Computed values

Compound; System; Theory; Migration barrier [eV]
monoclinic ZnMoO4; Zn vacancy migration, ion charge: 2, path: the easiest; r2SCAN on a learned potential's paths; 1.25